Computed values

We ran r2SCAN on tin-119 Mössbauer spectra of Ba₄PdSn [C2/c] and found that its δ_IS (Sn, rel. to CaSnO₃ or SnO₂) is 1.97 mm/s, its Sn quadrupole splitting is -0.67 mm/s, its EFG tensor eigenvalue V_zz for Sn is 7.77 ×10²¹ V/m² and its (V_xx − V_yy)/V_zz at the Sn site is 0.45. When tin-119 Mössbauer spectra of U₃Ni₃Sn₄ [I4̄3d] is calculated with r2SCAN, the δ_IS (Sn, rel. to CaSnO₃ or SnO₂) is 1.84 mm/s. When tin-119 Mössbauer spectra of Ga₆AlSn [P4/mmm] is calculated with r2SCAN, the δ_IS (Sn, rel. to CaSnO₃ or SnO₂) is 2.63 mm/s, the Sn quadrupole splitting is -1.14 mm/s, the EFG tensor eigenvalue V_zz for Sn is 13.7 ×10²¹ V/m² and the (V_xx − V_yy)/V_zz at the Sn site is 0.00. We ran r2SCAN on tin-119 Mössbauer spectra of BaIn₂Sn [P2₁/m] and found that its δ_IS (Sn, rel. to CaSnO₃ or SnO₂) is 2.06 mm/s, its Sn quadrupole splitting is -0.38 mm/s, its EFG tensor eigenvalue V_zz for Sn is 4.62 ×10²¹ V/m² and its (V_xx − V_yy)/V_zz at the Sn site is 0.10. When tin-119 Mössbauer spectra of Mg₄Zn₃Sn [P4/mmm] is calculated with r2SCAN, the δ_IS (Sn, rel. to CaSnO₃ or SnO₂) is 2.21 mm/s, the Sn quadrupole splitting is 0.13 mm/s, the EFG tensor eigenvalue V_zz for Sn is -1.58 ×10²¹ V/m² and the (V_xx − V_yy)/V_zz at the Sn site is 0.00. When tin-119 Mössbauer spectra of full-Heusler Pd₂TiSn is calculated with r2SCAN, the δ_IS (Sn, rel. to CaSnO₃ or SnO₂) is 1.31 mm/s and the Sn quadrupole splitting is 0.00 mm/s. When tin-119 Mössbauer spectra of Sr₂Ir₂Sn [C2/c] is calculated with r2SCAN, the δ_IS (Sn, rel. to CaSnO₃ or SnO₂) is 1.72 mm/s, the Sn quadrupole splitting is 1.26 mm/s, the EFG tensor eigenvalue V_zz for Sn is -15.1 ×10²¹ V/m² and the (V_xx − V_yy)/V_zz at the Sn site is 0.21. When tin-119 Mössbauer spectra of PdAgSn₂ [P3̄m1] is calculated with r2SCAN, the δ_IS (Sn, rel. to CaSnO₃ or SnO₂) is 2.12 mm/s, the Sn quadrupole splitting is -0.43 mm/s, the EFG tensor eigenvalue V_zz for Sn is 5.22 ×10²¹ V/m² and the (V_xx − V_yy)/V_zz at the Sn site is 0.00. We ran r²SCAN+rVV10 on tin-119 Mössbauer spectra of olivine-type Mg₂SnSe₄ and found that its δ_IS (Sn, rel. to CaSnO₃ or SnO₂) is 1.55 mm/s, its Sn quadrupole splitting is 0.22 mm/s, its EFG tensor eigenvalue V_zz for Sn is -2.49 ×10²¹ V/m² and its (V_xx − V_yy)/V_zz at the Sn site is 0.61. When tin-119 Mössbauer spectra of K₂In₂SnSe₆ [C2/m] is calculated with r²SCAN+rVV10, the δ_IS (Sn, rel. to CaSnO₃ or SnO₂) is 1.32 mm/s, the Sn quadrupole splitting is 0.24 mm/s, the EFG tensor eigenvalue V_zz for Sn is -2.91 ×10²¹ V/m² and the (V_xx − V_yy)/V_zz at the Sn site is 0.08. When the 119Sn Mössbauer spectrum of Sc3SnTe2 [C2/m] is calculated with r²SCAN+rVV10, the δ_IS (Sn, rel. to CaSnO₃ or SnO₂) is 1.88 mm/s and the Sn quadrupole splitting is 0.02 mm/s. We ran r²SCAN+rVV10 on tin-119 Mössbauer spectra of Ag₂GaSnTe₄ [Fmm2] and found that its δ_IS (Sn, rel. to CaSnO₃ or SnO₂) is 2.85 mm/s, its Sn quadrupole splitting is 0.18 mm/s, its EFG tensor eigenvalue V_zz for Sn is -2.12 ×10²¹ V/m² and its (V_xx − V_yy)/V_zz at the Sn site is 0.35. When the 119Sn Mössbauer spectrum of BaSnSiSe4 [P21/m] is calculated with r²SCAN+rVV10, the δ_IS (Sn, rel. to CaSnO₃ or SnO₂) is 3.85 mm/s, the Sn quadrupole splitting is -0.89 mm/s, the EFG tensor eigenvalue V_zz for Sn is 9.97 ×10²¹ V/m² and the (V_xx − V_yy)/V_zz at the Sn site is 0.70. We ran r2SCAN on tin-119 Mössbauer spectra of Pd₅SnSi [P4/mmm] and found that its δ_IS (Sn, rel. to CaSnO₃ or SnO₂) is 1.62 mm/s, its Sn quadrupole splitting is 0.01 mm/s, its EFG tensor eigenvalue V_zz for Sn is -0.089 ×10²¹ V/m² and its (V_xx − V_yy)/V_zz at the Sn site is 0.00. We ran r2SCAN on tin-119 Mössbauer spectra of Sr₂Zn₆Sn₃ [P6̄2m] and found that its δ_IS (Sn, rel. to CaSnO₃ or SnO₂) is 1.80 mm/s, its Sn quadrupole splitting is 0.45 mm/s, its EFG tensor eigenvalue V_zz for Sn is -5.36 ×10²¹ V/m² and its (V_xx − V_yy)/V_zz at the Sn site is 0.25. When the 119Sn Mössbauer spectrum of CaLaSn [P4/nmm] is calculated with r2SCAN, the δ_IS (Sn, rel. to CaSnO₃ or SnO₂) is 1.83 mm/s, the Sn quadrupole splitting is -0.19 mm/s, the EFG tensor eigenvalue V_zz for Sn is 2.29 ×10²¹ V/m² and the (V_xx − V_yy)/V_zz at the Sn site is 0.00.